DFT results

- C4H2N5NaO (space group P21/c): r2SCAN+rVV10 hole density of states mass 20 m_e, effective density of valence states at 300 K 2.2e+21 per cm³, distance to the next valence band 0.00 eV